MgCdSSe [P3m1] | r²SCAN+D3(BJ) | volume of the conventional unit cell: 101.2 Å³ | number of formula units Z: 1
Al2Co2Si [P-3m1] | r2SCAN | volume of the conventional unit cell: 63.15 Å³ | number of atoms in the cell: 5
rocksalt KBr [Fm-3m] | PBE | volume of the conventional unit cell: 300.9 Å³ | number of atoms in the cell: 8 | volume per atom: 37.61 Å³
Sr3Rb6P4S16 [I-4c2] | r²SCAN+rVV10 | volume of the conventional unit cell: 3174 Å³ | number of formula units Z: 4 | volume per atom: 27.36 Å³
AuCu2AsS4 [I-42m] | r2SCAN | volume of the conventional unit cell: 308.8 Å³ | number of formula units Z: 2
Zn2AuRh3 [P4/mmm] | HISS | volume of the conventional unit cell (6 atoms): 84.34 Å³
BiCaBr2 [R-3m] | r²SCAN+rVV10 | volume of the conventional unit cell (hexagonal axes): 827.0 Å³ | number of atoms in the cell: 24
ScGeCl [P4/nmm] | r²SCAN+rVV10 | volume of the conventional unit cell: 111.8 Å³ | number of formula units Z: 2
BiInCs2F6 [Fm-3m] | MACE-MPA-0 (machine-learned potential) | volume of the conventional unit cell (40 atoms): 968.9 Å³
In3La [Pm-3m] | r2SCAN | volume of the conventional unit cell: 108.3 Å³ | number of atoms in the cell: 4
LiBrF6 [Fm-3m] | r2SCAN | volume of the conventional unit cell (Z = 4): 474.6 Å³
Pt4FeMn3 [P4/mmm] | LDA (remark: not the ground state; doubtful: the cell isn't fully relaxed) | volume of the conventional unit cell (8 atoms): 104.2 Å³ | volume per atom: 13.03 Å³
SiSH2 [Cm] | r²SCAN+rVV10 | volume of the conventional unit cell (Z = 2): 141.7 Å³
Hf5Ga2Bi [I4/mcm] | r2SCAN | volume of the conventional unit cell: 652.5 Å³ | number of atoms in the cell: 32 | volume per atom: 20.39 Å³
theta-Al2O3 | rigid-ion Morse (force field) | volume of the conventional unit cell: 178.7 Å³ | number of formula units Z: 4
Ti2MoAs5 [P-6m2] | r²SCAN+rVV10 | volume of the conventional unit cell (8 atoms): 154.1 Å³
Ga5Co2Ba [Immm] | r2SCAN | volume of the conventional unit cell: 298.2 Å³ | number of atoms in the cell: 16 | volume per atom: 18.64 Å³
NH4SnI5 [P-42m] | r2SCAN | volume of the conventional unit cell (Z = 1): 418.5 Å³
GaTi4C3 [P63/mmc] | r2SCAN | volume of the conventional unit cell (16 atoms): 191.0 Å³
VMn3In2C2 [P3m1] | PBEsol | volume of the conventional unit cell (Z = 1): 99.02 Å³
Sn2ZnCdSb4 [I-4] | r2SCAN | volume of the conventional unit cell: 532.2 Å³ | number of atoms in the cell: 16
Cr4NbTaC4N2 [Imm2] | PBEsol | volume of the conventional unit cell: 216.4 Å³ | number of formula units Z: 2
Ga5AlAs6 [Cm] | PBE | volume of the conventional unit cell (24 atoms): 573.9 Å³ | volume per atom: 23.91 Å³
NbAlN2 [P63/mmc] | r2SCAN | volume of the conventional unit cell: 75.60 Å³ | number of formula units Z: 2
FeCr3Ta2 [R-3m] | PBEsol | volume of the conventional unit cell (hexagonal axes, Z = 3): 236.9 Å³
CuSr3O5 [P2/m] | r²SCAN+U | volume of the conventional unit cell (Z = 4): 515.2 Å³
Ir3Na2B5 [C2] | PBE | volume of the conventional unit cell: 281.0 Å³ | number of atoms in the cell: 20
KLiNb2O6 [R3] | vdW-DF-cx | volume of the conventional unit cell (hexagonal axes): 369.7 Å³ | number of formula units Z: 3
Cd2Pt2RuCr [R3m] | PBE (remark: doubtful) | volume of the conventional unit cell (hexagonal axes, Z = 3): 358.9 Å³ | volume per atom: 19.94 Å³
SnCoMnHf [F-43m] | HSE06 | volume of the conventional unit cell (Z = 4): 236.9 Å³
Cu8K2S7 [P3m1] | r2SCAN | volume of the conventional unit cell: 304.0 Å³ | number of atoms in the cell: 17 | volume per atom: 17.88 Å³
NbInO4 [Cmmm] | SCAN+rVV10 | volume of the conventional unit cell (12 atoms): 147.0 Å³